## MoNbAs3 (space group C2/m)
r²SCAN results
d_min(Mo–first shell): 2.508 Å
longest Mo bond length in the first coordination shell: 2.629 Å